r²SCAN+rVV10 gives the rhombohedral Sb(0001)/cubic BP(111)B interface (remark: this method failed a lab check: work of separation) a work of interfacial separation of 0.733 J m-2. r²SCAN+rVV10 gives a-Al-Zr-O (cation ratio Al:Zr = 78:22) (remark: a learned potential made the glass) a mean Born effective charge of aluminum of 2.86 e, a mean Born effective charge of oxygen of -2.03 e and a mean Born effective charge of zirconium of 4.63 e. LDA gives LaAuAs [P63/mmc] a DOS within ~0.2 eV of EF of 0.866 states/eV per atom. DD-r²SCANH predicts that Rb2TeO2F4 [I4/m] (-2.25% uniaxial strain along [100]) has a calculated band gap of 8.72 eV. r²SCAN+D3(BJ) predicts that AgBa4As [P2/m] (remark: without LO-TO splitting) has a highest-frequency Γ mode without LO–TO splitting of 131 cm⁻¹. r²SCAN+rVV10 gives Ir(001) on a SrO-terminated SrTiO3(001) substrate (remark: the interface didn't stay intact; this method failed a lab check: a work of adhesion's change between two substrates) a work of separation (WoS) of 1.22 J m-2, a work of adhesion Wad (at most 2γ_metal) of 1.22 J m-2 and a Young's contact angle of 131 degrees. r2SCAN gives Pd2MnSn [Fm-3m] a root-mean-square displacement of Pd along one axis at 298 K of 0.116 Å, a root-mean-square displacement of Mn along one axis at 298 K of 0.097 Å and a root-mean-square displacement of Sn along one axis at 298 K of 0.097 Å. r²SCAN+U gives LiFeGe2O6 [C2/c] (at 600 K) a phonon frequency below which 50% of the heat is carried of 67 cm⁻¹ and a phonon frequency below which 90% of the heat is carried of 177 cm⁻¹. r2SCAN predicts that Mn3B2 [Cmmm] has a mass density of 6.41 g/cm3, a formation energy with respect to competing phases of 78 meV per atom, an E_coh of 4.71 eV per atom and an electronic density of states at the Fermi level N(EF) of 0.51 per eV per atom. r²SCAN+rVV10 gives the AlB2-type YSi2(11-20)/hexagonal InN(10-10) interface a minimum distance across the interface d_min of 1.76 Å and an interface dipole (ID) of -0.781 eV. r2SCAN gives AlInSiO5 [Pnma] a formation energy per atom of -2.67 eV per atom. HSE06 predicts that Y4CdSe7 [Cm] has a calculated smallest valence-to-conduction band gap at the same k-point of 1.974 eV. r²SCAN+U gives UFrCl6 [R-3m] a total magnetic moment per atom of 0.00 μ_B/atom. r²SCAN+rVV10 with HSE06 band edges gives the F_S defect in Mo2Se3S [P3m1] a 0–0 transition energy for electron capture starting from charge state +1 of 0.70 eV, a dFC (electron capture, initial charge state +1) of 0.25 eV, a ⟨ħω⟩ (e⁻ capture, initial q = +1) of 16 meV, a lower bound to the Huang-Rhys S factor for electron capture at a centre in charge state +1 of 15.5, a classical barrier for nonradiative electron capture in the +1 charge state of 0.21 eV and a vertical emission energy for radiative electron capture by the +1 state of 0.45 eV. r²SCAN+SOC gives electrons as charge carriers in BeAg2GeO4 [I-4] (remark: The undoped crystal's own electrons and holes change the coefficient by 10 μV/K or more up to 10¹⁸ per cm³ at 900 K, and the second set's often at heavier doping and lower temperature too. Those values hang on the gap, and on giving electrons and holes the same relaxation time. r2SCAN usually makes a gap too narrow. HSE06 gives these bands a gap of 2.16 eV) an absolute Seebeck coefficient S(T = 900 K) at doping level N = 1e+18 cm⁻³ of -461 μV/K, an absolute Seebeck coefficient S(T = 900 K) at doping level N = 1e+19 cm⁻³ of -302 μV/K and an absolute Seebeck coefficient S(T = 900 K) at doping level N = 1e+20 cm⁻³ of -129 μV/K. LDA gives AgRhMg4 [P4/mmm] a DOS within ~0.2 eV of EF of 0.284 states/eV per atom.